First-principles data

r2SCAN predicts that recoil-free γ-ray resonance absorption by tin-119 in La2Cu3GaSn4 intermetallic (P-4m2, #115) has a mean isomer shift δ with respect to CaSnO3 or SnO2 of 1.84 mm/s.
r2SCAN predicts that recoil-free γ-ray resonance absorption by tin-119 in Eu2Pt3Sn5 intermetallic (Cmc21, #36) has a mean isomer shift δ with respect to CaSnO3 or SnO2 of 1.96 mm/s.
r2SCAN gives the 119Sn Mössbauer spectrum of Ti3Au4Sn4 (I-42m) a mean isomer shift δ with respect to CaSnO3 or SnO2 of 1.69 mm/s.